First-principles data

Task: estimate the r2SCAN meta-GGA result for orthorhombic MoIn2Ba3O9 (Immm).
Answer: electron effective mass 3.00 m_e

Task: estimate the r2SCAN+rVV10 shifted to the HSE06 gap result for triclinic C13H10BrN3O2 (P-1).
Answer: onset of direct absorption at 1 per μm 3.92 eV, theoretical onset above band gap 0.05 eV, onset of direct absorption at 10 per μm 3.94 eV, direct absorption at 589 nm 0.00 per μm and efficiency of an ideal solar cell 0.5 μm thick by direct absorption 0.1 %